With DFT (r2SCAN), we obtain for MnRu2Ga [R-3m] (+0.75% biaxial strain in the (10-10) plane) a magnetic moment of 0.0 μB per atom. Calculations on D019 Ti3Ga [P63/mmc] with DFT (r2SCAN) yield a magnetic moment of 0.0 μB per atom. With DFT (PBEsol), we obtain for cubic MnPb₂TeO₆ [No. 225] (remark: not the ground state) a magnetic moment of 0.5 μB per atom. With DFT (r2SCAN), we obtain for trigonal Ti₆O₂N [No. 162] a magnetic moment of 0.0 μB per atom. Calculations on rhombohedral AuNi [No. 166] with TPSS yield a magnetic moment of 0.2 μB per atom. With r2SCAN+U, we obtain for monoclinic VCrO₃ [No. 5] a magnetic moment of 0.0 μB per atom. Calculations on tetragonal ZnAg₂GeTe₄ [No. 82] with r2SCAN+rVV10 yield a magnetic moment of 0.0 μB per atom. Calculations on tetragonal Ni₃Co₃FeMn [No. 99] ((001)-plane biaxial strain: +2.4%) with DFT (PBEsol) yield a magnetic moment of 1.4 μB per atom. Calculations on orthorhombic Pt₃MnMg₂ [No. 65] with DFT (r2SCAN) yield a magnetic moment of 0.0 μB per atom. Calculations on trigonal Ta₂FeS₆ [No. 162] with DFT (r2SCAN) (remark: the magnetic order is undecided) yield a magnetic moment of 0.0 μB per atom. With DFT (r2SCAN), we obtain for rhombohedral Al₉Ca₅ [No. 166] a magnetic moment of 0.0 μB per atom. Calculations on orthorhombic NiGdKO₃ [No. 63] with r2SCAN+U yield a magnetic moment of 0.0 μB per atom. Calculations on hexagonal PtLaAs [No. 194] with DFT (r2SCAN) yield a magnetic moment of 0.0 μB per atom. With DFT-LDA, we obtain for tetragonal Ga₂Co₅Mn [No. 139] a magnetic moment of 1.1 μB per atom. Calculations on tetragonal AgMgLa₄ [No. 123] with DFT (r2SCAN) yield a magnetic moment of 0.3 μB per atom. With r2SCAN+U+rVV10, we obtain for K2VBr2Cl4 [I4/m] a magnetic moment of 0.1 μB per atom. With r2SCAN+U, we obtain for trigonal MnZnBaF₆ [No. 149] a magnetic moment of 0.6 μB per atom. With DFT (r2SCAN), we obtain for triclinic IrZr₈Y₇N₁₆ [No. 2] a magnetic moment of 0.0 μB per atom. With DFT (r2SCAN), we obtain for hexagonal GaNiLa₃S₇ [No. 173] a magnetic moment of 0.0 μB per atom. Calculations on monoclinic Cr₄Zr₂Ge₃C₃ [No. 15] with DFT (r2SCAN) yield a magnetic moment of 0.0 μB per atom. Calculations on orthorhombic SnGaNi [No. 62] with DFT (r2SCAN) yield a magnetic moment of 0.0 μB per atom. With r2SCAN+rVV10, we obtain for cubic AgPt₄Np [No. 216] a magnetic moment of 0.0 μB per atom. Calculations on orthorhombic Au₉MgK₂ [No. 47] with DFT (r2SCAN) yield a magnetic moment of 0.0 μB per atom. Calculations on W5Ge3 [P4mm] with DFT (r2SCAN) yield a magnetic moment of 0.0 μB per atom.